DFT results

Q: What does DFT-r2SCAN give for cubic NiRh₃Si₈ (nickel rhodium silicide) (space group No. 221) (remark: doubtful)?
A: The E_mix (ref. NiSi₂ and RhSi₂, both Fm-3m) is -27.17 meV/atom.